Calculated properties

Calculations on LiZr₃C₂O₂ [R3̄m] with r2SCAN yield a unit cell volume (hexagonal axes, 24 atoms) of 288.5 Å³. With PET-OMat-S (machine-learned potential), we obtain for PbGeAs₂ [Fdd2] (remark: doubtful: it relaxed to a cell whose proportions differ from the given one's by over 8%) a unit cell volume (32 atoms) of 870.6 Å³. Calculations on KGaGeO4 [I-4] with r2SCAN yield a volume of the conventional unit cell of 690.7 Å³ and a number of atoms in the cell of 42. Calculations on the hafnium zirconium niobium nitride HfZrNbN₂ [R3m] with r2SCAN+SOC yield a unit cell volume (hexagonal axes) of 202.6 Å³ and a number of atoms in the cell of 15. Calculations on YPdAl₁₁ intermetallic [C2/m] with r2SCAN yield a conventional cell volume of 440.4 Å³ and a number of atoms in the cell of 26. With HSE06, we obtain for WSiO₄ [I4₁md] a unit cell volume of 224.3 Å³ and a number of atoms in the cell of 24. Calculations on BaSnSb₂Te₅ [P3m1] with HSE06+D3 yield a volume of the conventional unit cell (Z = 1) of 292.2 Å³ and a volume per atom of 32.47 Å³. Calculations on Hf3ZrS2Se6 [Pm] with PET-MAD-S 1.6+D3(BJ) (machine-learned potential) yield a unit cell volume of 295.7 Å³, a number of atoms in the cell of 12 and a volume per atom of 24.64 Å³. With PBE, we obtain for the lithium arsenide Li₃As [Fm3̄m] a volume of the conventional unit cell of 233.1 Å³ and a number of formula units Z of 4. With PBEsol, we obtain for Ba₃Au₄In₂ intermetallic [C2/m] a unit-cell volume of 507.6 Å³ and a number of atoms in the cell of 18. With BEEF-vdW, we obtain for NaRbZnS2 [P3m1] a unit cell volume (5 atoms) of 137.0 Å³. Calculations on the ruthenium niobium oxide RuNbO₄ [P4̄2₁m] with r2SCAN+D3(BJ) yield a cell volume V (12 atoms) of 132.0 Å³.